r²SCAN predicts that Al₃Zn₄MgLa₂ in P4̄m2 has an electrons per atom (filled shells, Al 3p) of 2.9 and a band centre from the Fermi level (filled shells, Al 3p) of -2.27 eV.
r2SCAN+rVV10 predicts that orthorhombic NiGe(101) deposited on TiO₂(101) (I4₁/amd) (remark: this method failed a lab check: work of separation) has a work of separation of 0.85 J/m².
PET-OMAD-S (machine-learned potential) gives AlTaNb in P6₃/mmc a bulk modulus of 165 GPa.
r2SCAN+U predicts that NiMg₆CaO₈ in P4/mmm (600 K) has a lattice thermal conductivity of 7.7 W/(m K), an isotopically pure lattice thermal conductivity of 7.7 W/(m K), a lattice thermal conductivity in 100 nm grains of 5.1 W/(m K), a lattice thermal diffusivity of 2.0 mm²/s, an isochoric heat capacity of 3.89 MJ/(m³ K) and a heat capacity weighted anharmonic linewidth percent of frequency of 4.1.
r2SCAN+rVV10 shifted to the HSE06 gap predicts that ReAg₂KBr₈ in P1̄ has a refractive index at 589 nm (at 20° from b) of 0.75, a refractive index at 589 nm (at 17° from a) of 2.22 and a refractive index at 589 nm (at 39° from c) of 2.34.
r2SCAN+SOC gives Ta₂Sn₂Pb₄O₁₃ in Imm2 a valence spin splitting of 0.00 meV, a valence spin splitting coefficient α of 0.10 eV Å, a conduction spin splitting of 0.00 meV and a conduction spin splitting coefficient α of 0.13 eV Å.
HSE06+SOC predicts that the In₀.₅₆₂₅Al₀.₄₃₇₅As₀.₉₃₇₅Sb₀.₀₆₂₅–In₀.₅₆₂₅Al₀.₄₃₇₅As₀.₈₁₂₅Sb₀.₁₈₇₅ heterointerface, pseudomorphic on InP(001) has an electron barrier from the first layer into the second of 0.0490 eV, a hole barrier from the first layer into the second of -0.193 eV, a theoretical first layer's gap of 1.17 eV and a theoretical second layer's gap of 1.03 eV.
DD-RSH-CAM predicts that Sn at the Ga position in GaAgSiS₄ in I4̄ has a transition level above valence band (+1/0) of 2.68 eV, a transition level below conduction band (+1/0) of 1.60 eV, a transition level above valence band (0/-1) of 2.69 eV and a transition level below conduction band (0/-1) of 1.58 eV.
r²SCAN gives PtTa₃N in Cmcm a bulk modulus of 278 GPa.
r²SCAN predicts that a chemically disordered alloy of W₀.₄₇₆Mo₀.₅₂₄Si₂ in I4/mmm has a mixing energy of -0.9 meV/atom, an interaction parameter of -0.011 eV per shared site, a density of 8.02 g/cm³ and a volume above Vegard's law of 0.0 %.
r2SCAN+U gives PuNaRb₂O₄ in P2/m a sizes of spin moments (with spin-orbit coupling, Pu) of 2.57 μB.
r2SCAN shifted to the HSE06 gap predicts that NiBa₂H₆ in Cmce has a refractive index at 589 nm (along a) of 2.10, a refractive index at 589 nm (along b) of 2.65 and a refractive index at 589 nm (along c) of 2.65.
r²SCAN predicts that RaNaBS₃ in C2/m has a r2SCAN gap without the coupling of 2.76 eV.
r²SCAN predicts that Pd₄Sc₂CaGe₄ in Immm has a mean Bader charge (Ca) of 1.42 e, a mean Bader charge (Sc) of 1.60 e, a mean Bader charge (Pd) of -0.70 e and a mean Bader charge (Ge) of -0.45 e.
r2SCAN+SOC predicts that hole carriers in β-V₂Mg₂O₇ (remark: The holes are so heavy that they may hop rather than move in bands, which the calculation assumes) has a Seebeck coefficient at 900 K (doping 1e+18 per cm³) of 854 μV/K, a Seebeck coefficient at 900 K (doping 1e+19 per cm³) of 656 μV/K, a Seebeck coefficient at 900 K (doping 1e+20 per cm³) of 458 μV/K and a Seebeck coefficient at 900 K (doping 1e+21 per cm³) of 260 μV/K.
rev-vdW-DF2 predicts that C₄H₁₂Br₆O₄Ta₂ in P1̄ (at a pressure of 1.5 GPa) (remark: doubtful) has a hole mass (harmonic mean over directions) of 3.220 m_e.
r2SCAN+rVV10 predicts that Sb₃Se₄ in C2/m has a states at the Fermi level of 0.19 per eV per atom.
r²SCAN gives Rb₃PuP₂O₈ in C2/m a sizes of spin moments (with spin-orbit coupling, Pu) of 4.28 μB and a net spin moment (with spin-orbit coupling) of 4.86 μB per formula unit.
r²SCAN gives Pt₆Rh₂Nb in C2/m an electrons per atom (filled shells, Nb 4d) of 4.0, a band centre from the Fermi level (filled shells, Nb 4d) of -3.59 eV, an electrons per atom (filled shells, Rh 4d) of 8.3, a band centre from the Fermi level (filled shells, Rh 4d) of -2.63 eV, an electrons per atom (filled shells, Pt 5d) of 8.9 and a band centre from the Fermi level (filled shells, Pt 5d) of -3.71 eV.
GGA-PBEsol gives MoWCd₂N₄ in P6̄m2 a volume of 11.2 Å³ per atom.
r2SCAN with HSE06 band edges predicts that Cl at the O position in quartz-type BAsO₄ in P3₁21 (crystallographic site 6c, frac. coords. [0.13, 0.72, 0.29]) has an emission width at 300 K (hole capture at charge -1) of 0.79 eV.
r²SCAN predicts that Cu₃Pt₂La in Cmmm has a unscreened plasma energy of free electrons of 4.49 eV, a least unscreened plasma energy over polarisations of 3.42 eV, a lowest plasmon of 23.15 eV, a plasmonic quality −ε1/ε2 at 633 nm of 0.16, a sunlight absorbed by an opaque piece of 39 % and a daylight through a 10 nm film of 21 %.
r2SCAN+rVV10 gives AlIn₄CuSe₈ in P4̄2m a rms displacement along one axis at 0 K (Cu) of 0.058 Å, a rms displacement along one axis at 0 K (In) of 0.042 Å, a rms displacement along one axis at 0 K (Al) of 0.054 Å and a rms displacement along one axis at 0 K (Se) of 0.046 Å.
MACE-MPA-0 (machine-learned potential) predicts that InB₃SbAs₃ in Pm has a lowest optical phonon at the zone centre (negative if imaginary) of 58.53 cm⁻¹.